Computed values

1. Gd2V2O7 (space group #227): r2SCAN+U net moment 0.18 μB/atom
2. Cu2Cr3SbS8 (space group #166): r2SCAN net moment 0.00 μB/atom
3. CsCl-type CsI (space group Pm-3m): r2SCAN net moment 0.00 μB/atom
4. Mn2FePtNi8 (space group Cm), +1.6% biaxial strain in the (100) plane: r2SCAN net moment 1.37 μB/atom
5. Mn7Ga (space group #139): rMS-RPBEl net moment 0.96 μB/atom
6. Ti2Fe2In (space group #127): PBEsol net moment 0.50 μB/atom
7. DyRhBi (space group #189): r2SCAN (remark: 4f moments left out) net moment 0.00 μB/atom
8. MnAlTe (space group #216), cell parameters taken from MnRhTe: HSE06 net moment 1.30 μB/atom